Simulation summary

## trigonal PtAgAu [P3m1]
r2SCAN results
interband contribution to ε2 at 0.5 eV: 47
interband contribution to ε2 at 0.75 eV: 54
interband contribution to ε2 at 1 eV: 32
interband contribution to ε2 at 1.25 eV: 19
interband contribution to ε2 at 1.5 eV: 15
interband contribution to ε2 at 2 eV: 15

## monoclinic ScCuZn11 [C2/m]
r2SCAN results
interband contribution to ε2 at 0.5 eV: 84
interband contribution to ε2 at 0.75 eV: 50
interband contribution to ε2 at 1 eV: 43
interband contribution to ε2 at 1.25 eV: 29
interband contribution to ε2 at 1.5 eV: 23
interband contribution to ε2 at 2 eV: 24